| compound | space group | system | functional | result |
|---|---|---|---|---|
| Cu8Ga2Al intermetallic | C2/m | - | DFT-r2SCAN | C44 92.1 GPa; C55 30.5 GPa; C66 86.3 GPa; C15 -17.7 GPa; C25 -2.1 GPa; C35 19.1 GPa |
| Bi3SbO7 | P-1 | hole carriers | HSE06 + spin-orbit coupling | absolute Seebeck coefficient S(T = 300 K) at doping level N = 1e+18 cm⁻³ 695 μV/K; absolute Seebeck coefficient S(T = 300 K) at doping level N = 1e+19 cm⁻³ 496 μV/K; absolute Seebeck coefficient S(T = 300 K) at doping level N = 1e+20 cm⁻³ 299 μV/K; absolute Seebeck coefficient S(T = 300 K) at doping level N = 1e+21 cm⁻³ 108 μV/K |